First-principles data

## orthorhombic KAuS (space group No. 63)
r2SCAN+rVV10 results
unit cell volume: 315.5 Å³
number of formula units Z: 4

## B20 cobalt monosilicide (space group No. 198)
PBE results
volume of the unit cell: 86.89 Å³
number of atoms in the cell: 8

## triclinic Ta4W4TiRu (space group No. 2)
PET-OMat-S (machine-learned potential) results
conventional cell volume: 166.8 Å³
number of atoms in the cell: 10

## Sc2Ge3Te6 (space group R3m)
rev-vdW-DF2 results
unit cell volume (hexagonal axes, Z = 3): 938.6 Å³